Simulation summary

SrAl2O4 (P21); r2SCAN; conduction band edge slope dE_c/dT at 300 K with fixed lattice parameters -0.38 meV/K; zero-point renormalization of the conduction band minimum at fixed lattice parameters -201 meV; fixed-lattice ΔE_CBM(300 K) -268 meV
Ga2S3 (gallium(III) sulfide) (Cm, no. 8); r2SCAN; conduction band edge slope dE_c/dT at 300 K with fixed lattice parameters -0.48 meV/K; zero-point renormalization of the conduction band minimum at fixed lattice parameters -91 meV; fixed-lattice ΔE_CBM(300 K) -192 meV
ordered Mg0.5Hg0.5S (P3m1, no. 156); r2SCAN; temperature coefficient of the valence band edge at 300 K (fixed lattice) 0.20 meV/K; fixed-lattice zero-point renormalisation of the valence band edge 60 meV; VB edge energy shift ΔEv at 300 K excluding lattice expansion 99 meV
AgInSnS4 (Imma); r2SCAN; temperature coefficient of the valence band edge at 300 K (fixed lattice) 0.22 meV/K; fixed-lattice zero-point renormalisation of the valence band edge 55 meV; VB edge energy shift ΔEv at 300 K excluding lattice expansion 96 meV
Mg2Si (Fm-3m); r2SCAN; conduction band edge slope dE_c/dT at 300 K with fixed lattice parameters -0.13 meV/K; zero-point renormalization of the conduction band minimum at fixed lattice parameters -28 meV; fixed-lattice ΔE_CBM(300 K) -52 meV
Ag2SnGeS4 (Pmn21); r2SCAN; temperature coefficient of the valence band edge at 300 K (fixed lattice) 0.33 meV/K; fixed-lattice zero-point renormalisation of the valence band edge 54 meV; VB edge energy shift ΔEv at 300 K excluding lattice expansion 131 meV
ZnMoTeO6 (P21212, no. 18); r2SCAN; temperature coefficient of the valence band edge at 300 K (fixed lattice) 0.56 meV/K; fixed-lattice zero-point renormalisation of the valence band edge 299 meV; VB edge energy shift ΔEv at 300 K excluding lattice expansion 406 meV
α-magnesium sesquicarbide; r2SCAN; conduction band edge slope dE_c/dT at 300 K with fixed lattice parameters -0.16 meV/K; zero-point renormalization of the conduction band minimum at fixed lattice parameters -135 meV; fixed-lattice ΔE_CBM(300 K) -156 meV
ordered Sc0.125Ga0.875N (Cm, no. 8); r2SCAN; temperature coefficient of the valence band edge at 300 K (fixed lattice) 0.18 meV/K; fixed-lattice zero-point renormalisation of the valence band edge 122 meV; VB edge energy shift ΔEv at 300 K excluding lattice expansion 153 meV